Compound; Symmetry; Theory; Valence-band spin-splitting energy [meV]; Spin-splitting parameter α of the valence band [eV Å]; CB spin splitting [meV]; Spin-splitting coefficient α for conduction electrons [eV Å]
AgCs2HCl6; P42/mnm; r²SCAN+SOC; 0.00; 0.00; 0.00; 0.00